Computed values

With r2SCAN+rVV10, we obtain for C₁₅H₁₅FN₂O₃ (P1̄) a mean Bader basin volume (C) of 8.4 Å³, a mean Bader basin volume (H) of 6.3 Å³, a mean Bader basin volume (O) of 18.9 Å³, a mean Bader basin volume (N) of 12.4 Å³ and a mean Bader basin volume (F) of 15.8 Å³.

With r2SCAN+rVV10, we obtain for the (101̄1) facet of cesium nonachlorodithallate(III) (R3̄c) (outermost layer Cl (out of CsCl₃), subsurface CsCl₂ (out of CsCl₃) and Tl) an outer atoms move out from slab middle (Cl) of 0.02 Å.